DFT results

Task: estimate the r2SCAN result for SrAg4Ge2 (Cmmm).
Answer: cell volume 285.2 Å³ and number of atoms in the cell 14

Task: estimate the revPBE result for NaB₁₅ (Imma).
Answer: unit cell volume (64 atoms) 514.6 Å³

Q: What does r2SCAN give for Ca₅Ge₂Se₂S₅ (P2₁/m)?
A: The unit-cell volume (Z = 2) is 647.1 Å³.

Task: estimate the LDA result for SnAgAu₂ (P6̄m2).
Answer: volume of the conventional unit cell 82.29 Å³ and number of atoms in the cell 4

Q: What does PBEsol give for SnPdAg₄ (C2)?
A: The unit cell volume (12 atoms) is 204.7 Å³.

Q: What does GAM give for Re₃UO₁₂ (Im3̄m)?
A: The conventional cell volume is 464.6 Å³ and the number of formula units Z is 2.

Task: estimate the r2SCAN result for WSn₂SiO₈ (R3m).
Answer: unit cell volume (hexagonal axes) 954.4 Å³ and number of atoms in the cell 36

Q: What does LAK give for α-FeP₄?
A: The unit cell volume is 446.4 Å³ and the number of atoms in the cell is 30.

Task: estimate the PBEsol result for vacancy-ordered double perovskite PtRb₂Cl₆.
Answer: volume of the unit cell (Z = 4) 965.7 Å³

Task: estimate the PBE0 result for AsSeI (P2₁/c) (remark: it relaxed far from the starting structure).
Answer: unit-cell volume (Z = 4) 430.8 Å³

Q: What does rev-vdW-DF2 give for cubic CsGeI₃?
A: The unit-cell volume is 212.4 Å³ and the number of formula units Z is 1.

Task: estimate the r2SCAN result for Mn₃CuTe₄ (P4̄3m).
Answer: volume of the unit cell 237.9 Å³ and number of atoms in the cell 8